Simulation summary

Ag3NpI2Cl6 [C2/m] | r2SCAN+rVV10 | volume of the unit cell (24 atoms) 667.7 Å³
trigonal AlGeO3 [P-31m, #162] | PET-MAD-S 1.6 (machine-learned potential) | unit cell volume (Z = 2) 116.9 Å³ | volume per atom 11.69 Å³
Mn4InAlB4 [Cmmm] | PET-OMat-S (machine-learned potential) (remark: doubtful: it relaxed to a cell whose proportions differ from the given one's by over 8%) | conventional cell volume 197.0 Å³ | number of formula units Z 2
HfFe4Al [F-43m] | DFT (r2SCAN) | unit-cell volume (24 atoms) 320.9 Å³
monoclinic Ca2CuUO6 (calcium copper uranium oxide) [P2/m, #10] | r2SCAN+U | unit cell volume 123.5 Å³ | number of formula units Z 1 | volume per atom 12.35 Å³
trigonal ThAl4C4 (thorium aluminum carbide) [P-3m1, #164] | DFT (r2SCAN) | unit cell volume 236.7 Å³ | number of formula units Z 2
monoclinic HfTa2NbN4 (hafnium tantalum niobium nitride) [P2/m, #10] | PW91 | unit-cell volume (Z = 1) 88.55 Å³ | volume per atom 11.07 Å³
Ba2HgSb2 [Cmc21] | DFT (r2SCAN) | unit cell volume 766.7 Å³ | number of formula units Z 4 | volume per atom 38.34 Å³
monoclinic La4Zn3O9 (lanthanum zinc oxide) [P21/c, #14] | DFT (r2SCAN) | conventional cell volume (Z = 4) 1012 Å³
orthorhombic Mg3FeInN4 (magnesium iron indium nitride) [Pbcn, #60] | DFT (r2SCAN) | unit cell volume 926.6 Å³ | number of formula units Z 8
triclinic MnIn2CrO6 (manganese indium chromium oxide) [P1, #1] | r2SCAN+U | cell volume 112.1 Å³ | number of formula units Z 1
rhombohedral Ni3Y2PCl [R3m, #160] | DFT-PBE | volume of the unit cell (hexagonal axes, Z = 3) 369.9 Å³
rhombohedral Pb4ScTa3O13 (lead scandium tantalum oxide) [R3m, #160] | DFT (r2SCAN) | unit cell volume (hexagonal axes) 900.9 Å³ | number of formula units Z 3
β-Sn3N4 [P63/m, #176] | DFT-PBEsol | cell volume (Z = 2) 232.0 Å³ | volume per atom 16.57 Å³
orthorhombic Ge2SSe [Pmm2, #25] | DFT-PBE | conventional cell volume 89.21 Å³ | number of formula units Z 1
trigonal Zr2VMo3N6 (zirconium vanadium molybdenum nitride) [P312, #149] | DFT-PBEsol | cell volume 123.3 Å³ | number of atoms in the cell 12
monoclinic Ca2Ag3TaO6 (calcium silver tantalum oxide) [C2/m, #12] | DFT (r2SCAN) | unit cell volume 367.2 Å³ | number of formula units Z 2
orthorhombic TiZr2SiO8 [Imm2, #44] | MACE-MPA-0 (machine-learned potential) | unit-cell volume 270.5 Å³ | number of formula units Z 2
orthorhombic BPO4 [I222, #23] | PBE+D3(BJ) | unit cell volume 140.3 Å³ | number of formula units Z 2
Ti9N10 [P-4] | DFT (r2SCAN) | conventional cell volume 753.9 Å³ | number of atoms in the cell 76 | volume per atom 9.920 Å³
tetragonal LaAu2Li2 intermetallic [I4/mmm, #139] | HISS+SOC | unit-cell volume 215.1 Å³ | number of formula units Z 2
monoclinic Pd3Si (palladium silicide) [C2/m, #12] | DFT-PBEsol | unit cell volume 225.1 Å³ | number of formula units Z 4
monoclinic CaN2Cl2 [C2/m, #12] | r2SCAN+rVV10 | cell volume (10 atoms) 254.0 Å³ | volume per atom 25.40 Å³
monoclinic MgAgPS2O2 [C2, #5] | LAK | unit cell volume 266.8 Å³ | number of atoms in the cell 14